We ran DFT-HSE06 on a neutral Ti monovacancy (VTi) (site 5 of 5) in triclinic Ir3 Ti4 (space group #2) (Ti-rich environment, 28 atoms per supercell) (remark: doubtful: it includes the strain energy of another functional's geometry) and found that its defect formation enthalpy ΔHf is 2.86 eV. When P42/mnm CoGa3(100) on F-43m CdTe(110) is calculated with r2SCAN+rVV10, the d_min (film–substrate) is 2.58 Å. We ran DFT (LDA) on orthorhombic Cs2 Ge1 P2 (space group #72) (-1.2% equibiaxial strain in (100)) and found that its V/N is 31.3 Å3/atom. When monoclinic Ca2 Cu1 O6 Te1 (space group #14) is calculated with DFT-r2SCAN (remark: elastically unstable), the elastic constant C46 is -7.8 GPa. When orthorhombic Br14 Fe1 Zr6 (space group #64) is calculated with r2SCAN+rVV10, the formation energy relative to the convex hull is 0.0 meV per atom, the cohesive energy is 4.46 eV/atom and the crystallographic density Dx is 4.64 g/cm³. When the (10-10) surface of EuZnSi (space group P63/mmc) (ending in ZnSi over ZnSi) is calculated with DFT-r2SCAN, the E_vac − EF is 4.50 eV. We ran r2SCAN+rVV10 on GdAlO₃(001) covered by Ru₂Si(010) and found that its d_min (film–substrate) is 1.78 Å and its dipole potential step across the interface is 1.05 eV. When orthorhombic Ca1 O8 P2 U1 (space group #62) is calculated with r2SCAN+U, the Pugh's ratio B/G is 2.47, the longitudinal sound velocity is 6.14 km s⁻¹, the transverse elastic wave velocity vt is 3.15 km s⁻¹, the mean sound velocity vm is 3.52 km s⁻¹, the θD is 452 K and the minimum phonon thermal conductivity is 1.3 W/m-K. When the (001) facet of orthorhombic Nd1 Ni4 Si1 (space group #65) (Ni₂Si termination above NdNi₂) is calculated with DFT-r2SCAN, the E_vac − EF is 4.96 eV. We ran DD-RSH-CAM on O vacancy in BaLa2O4 (space group Pnma) (site 4c at 0.49 0.25 0.28) (remark: further charges may be stable) and found that its ε(+/2+) − Ev is 3.84 eV, its Ec − ε(+/2+) is 1.87 eV, its ε(0/+) − Ev is 5.08 eV and its Ec − ε(0/+) is 0.63 eV. When trigonal La1 Li2 Na1 P2 (space group #164) is calculated with r2SCAN shifted to the HSE06 gap, the calculated absorption edge offset above Eg is 0.53 eV, the photon energy hν at the 10 per micron onset of direct absorption is 2.02 eV, the optical absorption coefficient for vertical transitions at a wavelength of 589 nm is 14 per μm and the ideal PCE at 0.5 μm absorber thickness (direct transitions only) is 17.5 %. When hexagonal Ni2 Ta3 Th1 (space group #191) is calculated with DFT-r2SCAN, the ε_misfit on GaN(0001) (best match with symmetry retained) is 5.6 %, the minimal coincident interface area (MCIA) with GaN(0001) at 2% tolerance is 132 Å², the misfit strain for the best simple symmetry-preserving match to GaN(0001) is 5.6 % and the in-plane strain for the best simple epitaxial match to (0001)-oriented GaN is 5.6 %. When cubic H1 Pb1 Rh3 (space group #221) is calculated with DFT-r2SCAN, the enthalpy of formation is -0.08 eV/atom. We ran DFT-PBEsol on orthorhombic Mn1 O6 Pt3 (space group #65) (remark: not the ground state) and found that its V/N is 11.3 Å3/atom. When conduction-band electrons in rhombohedral O1 P1 Y1 Zn1 (space group #166) is calculated with HSE06 with spin–orbit coupling, the peak thermoelectric power factor per relaxation time at room temperature is 28 ×10¹⁰ W/(m K² s), the peak thermoelectric power factor per relaxation time at 600 K is 61 ×10¹⁰ W/(m K² s) and the peak thermoelectric power factor per relaxation time at 900 K is 86 ×10¹⁰ W/(m K² s). When orthorhombic Ba2 Ca1 F6 (space group #71) is calculated with DFT-r2SCAN, the nearest-neighbour bond length d(Ca–F) is 2.38 Å and the nearest-neighbour bond length d(Ba–F) is 2.63 Å. When tetragonal In1 Rh2 Ti2 (space group #127) is calculated with DFT-r2SCAN, the electronic DOS in a window of about ±0.2 eV centered on the Fermi energy is 0.738 states/eV per atom. When sudovikovite (platinum diselenide) is calculated with r2SCAN+rVV10, the electric field gradient (EFG) Vzz at selenium nuclei is -7.28 ×10²¹ V/m² and the ηQ(Se) is 0.00. We ran PET-OMat-S (machine-learned potential) on hexagonal Mo1 P5 Ta2 Ti2 (space group #187) and found that its Voigt–Reuss–Hill shear modulus is 99.83 GPa, its E_Hill is 249.3 GPa, its second-order elastic constant C11 is 239.3 GPa, its second-order elastic constant C12 is 93.79 GPa, its second-order elastic constant C13 is 125.2 GPa and its second-order elastic constant C33 is 364.1 GPa. When Cd2Ge2AsP3 (space group C2) (at 600 K) is calculated with DFT-r2SCAN, the median phonon mean free path for heat conduction is 140 nm, the median heat-carrier speed is 2.6 km s⁻¹ and the median phonon lifetime (heat-carrying modes) is 47 ps. When monoclinic Ba1 F5 Mo1 (space group #15) is calculated with r2SCAN+U, the ⟨μ_spin(Mo)⟩ including induced moments is 3 Bohr magnetons. We ran DFT-r2SCAN on orthorhombic Si1 Y2 (space group #63) (remark: metallic, and in good metals electrons carry most of the heat) and found that its Pugh's ratio B/G is 1.65, its longitudinal sound velocity is 5.13 km s⁻¹, its transverse elastic wave velocity vt is 2.97 km s⁻¹, its mean sound velocity vm is 3.30 km s⁻¹, its θD is 331 K and its minimum phonon thermal conductivity is 0.70 W/m-K. We ran DFT-PBEsol on monoclinic Fe1 P1 Se1 (space group #14) (-1.5% [001] uniaxial strain) and found that its V/N is 14.0 Å3/atom. When the (01-12) surface of PdCrO2 (space group R-3m) (ending in O over PdCr) is calculated with DFT-r2SCAN, the surface formation energy is 1.31 J m⁻².